{"compound": "HfVO4", "space_group": "P2/c", "method": "Slack's formula on r2SCAN+U's elastic constants", "lattice thermal conductivity estimated with the Slack equation at room temperature [W/m-K]": 10.03}